{"compound": "HfZrTiS6", "space_group": "R3, #146", "method": "DFT-LDA", "conventional cell volume (hexagonal axes, 27 atoms) [Å³]": 531.5}
{"compound": "MgCd4S4Te", "space_group": "R3m", "method": "r2SCAN+SOC", "conventional cell volume (hexagonal axes, 30 atoms) [Å³]": 797.4}
{"compound": "MnNi4As2", "space_group": "P-421m, #113", "method": "DFT (r2SCAN)", "conventional cell volume [Å³]": 181.7, "number of formula units Z": 2}
{"compound": "Ba2GaTaO6", "space_group": "P4/mmm, #123", "method": "DFT (PBEsol)", "conventional cell volume (10 atoms) [Å³]": 131.0, "volume per atom [Å³]": 13.10}